Calculated properties

Ce₃CoSn [Pm3̄m] | DFT-PBEsol (remark: another spin order may be lower) | total magnetic moment 1.78 μB per formula unit
U₂S₃I₂ [C2/m] | r²SCAN+rVV10 | total magnetic moment 4.00 μB per formula unit
FeNF₃ [R3̄m] | r²SCAN+U | total magnetic moment 0.00 μB per formula unit
AgCu2TaSe4 [P-42m] | r²SCAN+rVV10 | total magnetic moment 0.00 μB per formula unit
VMoCo₈ [P4/m] | r²SCAN+SOC (remark: doubtful; another spin order may be lower) | total magnetic moment 11.75 μB per formula unit
CdMoS₂ [P6̄m2] | DFT-r2SCAN | total magnetic moment 0.00 μB per formula unit
Pb₃SnSiS₇ [P6₃] | r²SCAN+rVV10 | total magnetic moment 0.00 μB per formula unit
CsVSiO₄ [P6₃] | PBE+U (remark: another spin order may be lower) | total magnetic moment 2.00 μB per formula unit
CsTcF₅ [Imma] | DFT-r2SCAN | total magnetic moment 0.00 μB per formula unit
L21 MnFe₂Ge | DFT (LDA) (remark: other calculations of this phase find no net moment) | total magnetic moment 3.01 μB per formula unit
Cu(AsF₆)₂ (copper(II) hexafluoroarsenate) [P1̄] | r²SCAN+rVV10 | total magnetic moment 0.00 μB per formula unit
WC-type niobium(III) nitride [P6̄m2] | DFT-PBE | total magnetic moment 0.00 μB per formula unit
CrGeTe3 [R-3] | r²SCAN+rVV10 | total magnetic moment 3.0 μB per formula unit
Y₂AgIn₂ [C2/m] | DFT-r2SCAN | total magnetic moment 0.00 μB per formula unit
Bi₂₄OsSb₇S₄₈ [P1] | r²SCAN+rVV10 (remark: the magnetic order is undecided) | total magnetic moment 1.00 μB per formula unit
AuGeNbO₅ [Pbca] | DFT-r2SCAN | total magnetic moment 0.00 μB per formula unit
Zr₂N₂Se [P6₃/mmc] | DFT-HSE06 | total magnetic moment 0.00 μB per formula unit
Tl₃GeTe₃ [P1̄] | DFT-r2SCAN | total magnetic moment 0.00 μB per formula unit
FePt (iron platinum) [R3̄m] | WC | total magnetic moment 3.20 μB per formula unit
(SCl₃)(ICl₄) [P2₁/c] | HSE06+D3 | total magnetic moment 0.00 μB per formula unit
Mn3Al [Pm-3n] | AM05 (remark: other calculations of this phase find no net moment) | total magnetic moment 0.64 μB per formula unit
Co₁₃Ir₂ [P1̄] | DFT-r2SCAN | total magnetic moment 26.26 μB per formula unit
Cu2RuWO6 [P-1] | DFT-r2SCAN | total magnetic moment 0.48 μB per formula unit
perovskite-type RbNbO3 [Amm2] | DFT-PBE | total magnetic moment 0.00 μB per formula unit